A-type La2O3, defect pair of a strontium substitutional on lanthanum and a strontium substitutional on lanthanum; r2SCAN; lowest calculated energy vs. the NN pair (charge -2, separation 5.45 Å): 0.04 eV; lowest calculated energy vs. the NN pair (charge -2, separation 5.51 Å): -0.05 eV
rutile GeO2 (P42/mnm, tetragonal), defect pair of an arsenic substitutional on germanium and a silicon substitutional on germanium; r2SCAN; lowest calculated energy vs. the NN pair (charge +1, separation 4.41 Å): 0.01 eV
diamond cubic Si (Fd-3m, cubic), defect pair of a substitutional phosphorus atom and a substitutional phosphorus atom; r2SCAN; lowest calculated energy vs. the NN pair (charge +2, separation 3.85 Å): -0.54 eV; lowest calculated energy vs. the NN pair (charge +2, separation 4.52 Å): -0.63 eV; lowest calculated energy vs. the NN pair (charge +2, separation 5.45 Å): -0.66 eV
wurtzite GaN, defect pair of a carbon substitutional on nitrogen and a calcium substitutional on gallium; r2SCAN; lowest calculated energy vs. the NN pair (charge -2, separation 3.23 Å): -1.22 eV; lowest calculated energy vs. the NN pair (charge -2, separation 3.73 Å): -1.06 eV; lowest calculated energy vs. the NN pair (charge -2, separation 3.74 Å): -1.02 eV; lowest calculated energy vs. the NN pair (charge -2, separation 4.54 Å): -0.98 eV
m-HfO2, defect pair of a carbon substitutional on oxygen and a zirconium substitutional on hafnium; r2SCAN; lowest calculated energy vs. the NN pair (charge -2, separation 4.6 Å): 0.10 eV; lowest calculated energy vs. the NN pair (charge -2, separation 4.92 Å): 0.08 eV
cubic GaAs, defect pair of a selenium substitutional on arsenic and a silicon substitutional on gallium; r2SCAN; lowest calculated energy vs. the NN pair (charge +2, separation 4.7 Å): -0.34 eV
rutile SnO2 (P42/mnm), In on Sn's site next to In on Sn's site; r2SCAN; lowest calculated energy vs. the NN pair (charge -2, separation 4.76 Å): -0.15 eV